Calculated properties

Task: estimate the r²SCAN shifted to the HSE06 gap result for TlCuPSe$_3$ (space group P2$_1$/c).
Answer: real part of the refractive index for E ∥ b at 589 nm 3.06, real part of the refractive index at 589 nm with the electric field 51° off the a axis 3.08 and principal index of refraction at λ = 589 nm with vibration direction 10° from c 3.25

Task: estimate the r²SCAN+rVV10 shifted to the HSE06 gap result for BaUS3 (space group Imma).
Answer: refractive index at 589 nm for light polarized along a 2.73 and real part of the refractive index for E ∥ b at 589 nm 2.61

Task: estimate the r²SCAN shifted to the HSE06 gap result for yttrium disulfide (space group C2/m).
Answer: real part of the refractive index for E ∥ b at 589 nm 2.42, principal index of refraction at λ = 589 nm with vibration direction 29° from c 2.47 and real part of the refractive index at 589 nm with the electric field 23° off the a axis 2.83

Task: estimate the r²SCAN shifted to the HSE06 gap result for Rb$_4$IO$_5$ (space group I4).
Answer: refractive index for 589 nm light polarised normal to the c axis 1.76 and n$_c$(589 nm) 1.67

Task: estimate the r²SCAN+rVV10 shifted to the HSE06 gap result for CH4EuNaO7P2 (space group P21/c).
Answer: real part of the refractive index at 589 nm with the electric field 24° off the a axis 1.68, principal index of refraction at λ = 589 nm with vibration direction 24° from c 1.71 and real part of the refractive index for E ∥ b at 589 nm 1.80

Task: estimate the r²SCAN+rVV10 shifted to the HSE06 gap result for C$_{13}$H$_{17}$BrN$_2$O (space group P2$_1$).
Answer: refractive index at 589 nm normal to the ab plane 1.64, refractive index at 589 nm for light polarized along a 1.75 and real part of the refractive index for E ∥ b at 589 nm 1.82

Q: What does r²SCAN+U shifted to the HSE06 gap give for AlCa₂O₅Ti (space group Cc)?
A: The refractive index at 589 nm normal to the bc plane is 1.86, the real part of the refractive index for E ∥ b at 589 nm is 2.12 and the n$_c$(589 nm) is 2.13.

Task: estimate the r²SCAN+rVV10 shifted to the HSE06 gap result for magnesium selenide (space group R3m).
Answer: refractive index for 589 nm light polarised normal to the c axis 2.16 and n$_c$(589 nm) 2.18
When MgSe (phase not stated) is measured, the refractive index is 2.44 (at 589 nm). When MgSe (rock salt, Fm-3m) is measured, the refractive index is 2.44 (at 589 nm).

Task: estimate the r²SCAN+U shifted to the HSE06 gap result for FrNiTiOF$_5$ (space group Imma).
Answer: refractive index at 589 nm for light polarized along a 1.93, real part of the refractive index for E ∥ b at 589 nm 1.64 and n$_c$(589 nm) 1.65

Q: What does r²SCAN shifted to the HSE06 gap give for CuAu$_2$F$_{12}$ (copper gold fluoride) (space group C2/c)?
A: The real part of the refractive index at 589 nm with the electric field 31° off the a axis is 1.89, the real part of the refractive index for E ∥ b at 589 nm is 1.90 and the principal index of refraction at λ = 589 nm with vibration direction 56° from c is 1.98.

Q: What does r²SCAN+rVV10 shifted to the HSE06 gap give for Ba$_4$TeSe$_2$S (space group Imma)?
A: The refractive index at 589 nm for light polarized along a is 2.37, the real part of the refractive index for E ∥ b at 589 nm is 2.37 and the n$_c$(589 nm) is 2.36.

Task: estimate the r²SCAN shifted to the HSE06 gap result for Li$_3$CrH$_7$ (lithium chromium hydride) (space group Cm).
Answer: real part of the refractive index at 589 nm with the electric field 8° off the a axis 1.97, real part of the refractive index for E ∥ b at 589 nm 2.04 and refractive index at 589 nm nearly normal to the ab plane 2.07

Q: What does r²SCAN shifted to the HSE06 gap give for Na$_2$TiSiS$_5$ (space group Cmc2$_1$)?
A: The refractive index at 589 nm for light polarized along a is 2.71, the real part of the refractive index for E ∥ b at 589 nm is 2.56 and the n$_c$(589 nm) is 2.44.

Q: What does r²SCAN+rVV10 shifted to the HSE06 gap give for C$_{11}$H$_{10}$CrO$_3$ (space group P2$_1$/m)?
A: The real part of the refractive index for E ∥ b at 589 nm is 1.90, the real part of the refractive index at 589 nm with the electric field 31° off the a axis is 1.91 and the principal index of refraction at λ = 589 nm with vibration direction 22° from c is 2.00.

Q: What does r²SCAN+U shifted to the HSE06 gap give for Mn$_3$OF$_5$ (space group C2/m)?
A: The real part of the refractive index at 589 nm with the electric field 4° off the a axis is 1.47, the real part of the refractive index for E ∥ b at 589 nm is 1.44 and the refractive index at 589 nm nearly normal to the ab plane is 2.57.

Q: What does r²SCAN+rVV10 shifted to the HSE06 gap give for Tl3Pu3TiS8 (space group R-3m)?
A: The refractive index for 589 nm light polarised normal to the c axis is 3.34 and the n$_c$(589 nm) is 2.89.

Task: estimate the r²SCAN shifted to the HSE06 gap result for LuCuSeS (space group P3m1).
Answer: refractive index for 589 nm light polarised normal to the c axis 3.02 and n$_c$(589 nm) 2.94

Q: What does r²SCAN+rVV10 shifted to the HSE06 gap give for C$_4$H$_4$O$_4$ (space group P2$_1$/c)?
A: The principal index of refraction at λ = 589 nm with vibration direction 32° from c is 1.45, the real part of the refractive index for E ∥ b at 589 nm is 1.71 and the real part of the refractive index at 589 nm with the electric field 57° off the a axis is 2.00.

Q: What does r²SCAN+rVV10 shifted to the HSE06 gap give for KLiSn$_2$Cl$_6$ (potassium lithium tin chloride) (space group P1)?
A: The real part of the refractive index at 589 nm with the electric field 49° off the a axis is 1.89, the RI at 589 nm (vibration direction 37° from b) is 1.91 and the principal index of refraction at λ = 589 nm with vibration direction 29° from c is 1.93.

Task: estimate the r²SCAN+rVV10 shifted to the HSE06 gap result for C$_{40}$H$_{26}$Br$_2$ (space group C2).
Answer: real part of the refractive index for E ∥ b at 589 nm 1.85, principal index of refraction at λ = 589 nm with vibration direction 46° from c 1.86 and real part of the refractive index at 589 nm with the electric field 25° off the a axis 2.32

Task: estimate the r²SCAN+rVV10 shifted to the HSE06 gap result for C$_4$H$_{14}$Br$_4$N$_2$Sn (space group P2$_1$/c).
Answer: principal index of refraction at λ = 589 nm with vibration direction 34° from c 1.77, real part of the refractive index for E ∥ b at 589 nm 1.81 and real part of the refractive index at 589 nm with the electric field 29° off the a axis 1.81

Task: estimate the r²SCAN+U+rVV10 shifted to the HSE06 gap result for Hg$_3$VSe$_2$F$_6$ (space group C2/m).
Answer: refractive index at 589 nm nearly normal to the ab plane 2.09, real part of the refractive index at 589 nm with the electric field 9° off the a axis 2.14 and real part of the refractive index for E ∥ b at 589 nm 2.15

Q: What does r²SCAN shifted to the HSE06 gap give for Sr$_2$PH (space group P2$_1$/c)?
A: The principal index of refraction at λ = 589 nm with vibration direction 6° from c is 2.69, the real part of the refractive index for E ∥ b at 589 nm is 2.70 and the 589 nm index of refraction with vibration direction approximately normal to (100) is 2.77.

Task: estimate the r²SCAN shifted to the HSE06 gap result for Li6Zr2O7 (space group C2/c).
Answer: 589 nm index of refraction with vibration direction approximately normal to (100) 1.84, real part of the refractive index for E ∥ b at 589 nm 1.86 and principal index of refraction at λ = 589 nm with vibration direction 3° from c 1.87